CsNaPdTe2 in No. 36 by r2SCAN+rVV10 → unit cell volume 677.8 Å³, number of atoms in the cell 20
Ca4LaO(BO3)3 in No. 8 by vdW-DF2 → unit cell volume (36 atoms) 490.0 Å³
CsKHgO2 in No. 107 by r2SCAN meta-GGA → unit cell volume 253.4 Å³, number of formula units Z 2, volume per atom 25.34 Å³
Al2B4N3Sb3 in No. 38 by DFT-LDA → unit cell volume (24 atoms) 375.3 Å³
WMoRu in No. 129 by HSE12s → unit cell volume (6 atoms) 90.47 Å³
TaTi3C2Ge2 in No. 25 by PET-OMAD-S (machine-learned potential) → unit cell volume (8 atoms) 111.5 Å³
CaIn2AsP in No. 164 by GGA-PBE → unit cell volume 264.3 Å³, number of formula units Z 2
NaGaIn2Br6 in R-3 by GGA-PBEsol → unit cell volume (hexagonal axes, 30 atoms) 898.7 Å³
ScRu2P2 in I4/mmm by PET-OMat-S (machine-learned potential) → unit cell volume 148.8 Å³, number of formula units Z 2, volume per atom 14.88 Å³
HfCu5Zn7 in No. 44 by r2SCAN meta-GGA → unit cell volume (Z = 2) 350.5 Å³
TiMo3Si2C6 in P3m1 by r2SCAN-L → unit cell volume 144.6 Å³, number of formula units Z 1, volume per atom 12.05 Å³
RhSbO4 in I41md by r2SCAN meta-GGA → unit cell volume 268.2 Å³, number of formula units Z 4
Y2ScIrO6 in P21/c by r2SCAN meta-GGA → unit cell volume 237.6 Å³, number of atoms in the cell 20, volume per atom 11.88 Å³
Ge5SeS4 in P21/c by r2SCAN+rVV10 → unit cell volume 865.6 Å³, number of atoms in the cell 40
Sr3LuRhO6 in No. 167 by r2SCAN meta-GGA → unit cell volume (hexagonal axes, Z = 6) 924.7 Å³
MgZnCl4 in P2/m by PBE+D3(BJ) → unit cell volume 129.5 Å³, number of atoms in the cell 6, volume per atom 21.59 Å³
Nb8Ni3Pt in No. 12 by MACE-MPA-0 (machine-learned potential) → unit cell volume (24 atoms) 386.6 Å³
orthorhombic PdSe2 by vdW-DF-cx → unit cell volume (12 atoms) 242.8 Å³
Cs2ScAgF6 in No. 225 by PET-MAD-S 1.6 (machine-learned potential) → unit cell volume (40 atoms) 724.3 Å³
Sc4HfCu5 in No. 123 by PET-OMAD-S (machine-learned potential) → unit cell volume 165.1 Å³, number of formula units Z 1
LaIrSb2 in Cmmm by r2SCAN+rVV10 → unit cell volume (8 atoms) 201.7 Å³
CuAu-ordered InGaP2 in No. 115 by r2SCAN meta-GGA → unit cell volume 91.46 Å³, number of formula units Z 1
beta-MoGe2 in I4/mmm by PET-OMat-S (machine-learned potential) → unit cell volume 92.29 Å³, number of formula units Z 2, volume per atom 15.38 Å³
Cd3S2Se in No. 160 by r2SCAN+SOC → unit cell volume (hexagonal axes, Z = 3) 476.8 Å³
HgInPS in Cm by PET-MAD-S 1.6+D3(BJ) (machine-learned potential) → unit cell volume 203.3 Å³, number of atoms in the cell 8
B4PN3 in No. 44 by GFN1-xTB (tight binding) → unit cell volume (16 atoms) 169.2 Å³
Pr3InN in No. 221 by GGA-PBEsol → unit cell volume 114.2 Å³, number of formula units Z 1
Cs2MnF5 in No. 123 by r2SCAN meta-GGA → unit cell volume (Z = 1) 175.4 Å³
In3S2 in No. 12 by r2SCAN+SOC → unit cell volume (Z = 2) 248.0 Å³, volume per atom 24.80 Å³
ε-Ti2N in No. 136 by r2SCAN meta-GGA → unit cell volume 73.62 Å³, number of formula units Z 2
double perovskite Tl2NiMnO6 by r2SCAN+U → unit cell volume (20 atoms) 219.8 Å³
SrAu3Sn in No. 107 by r2SCAN meta-GGA → unit cell volume (Z = 2) 244.5 Å³